DFT results

β-Ga₂O₃, migration of the Ca interstitial, q=+2 by HSE06 (remark: this method missed its lab check) -> E_mig for diffusion along [0 1 0] 0.62 eV
wurtzite BeO, diffusion of the Ga_Be-V_Be complex, q=-1 by RPA+ on HSE06's orbitals (remark: this method missed its lab check) -> barrier height for (0 0 1) in-plane migration 1.87 eV
wurtzite GaN, migration of the As interstitial, q=-1 by HSE06 (remark: In r2SCAN a form with the displaced host atom further from the guest, or the host further rearranged, lies up to 0.3 eV below the lowest compact form; In earlier runs, with structures that HSE06 relaxed itself, its barrier was 1.95 eV, so r2SCAN's may not suit this or the later methods; this method missed its lab check) -> barrier height for (0 0 1) in-plane migration 1.85 eV
zinc-blende ZnSe, migration of the Ar interstitial, q=0 by r2SCAN -> migration barrier for 3D percolation 0.57 eV